Calculations on La3PI3 (I4132) with r2SCAN+rVV10, harmonic, at constant volume yield a C_V(298 K) from r2SCAN harmonic phonons of 168.7 J/(mol K).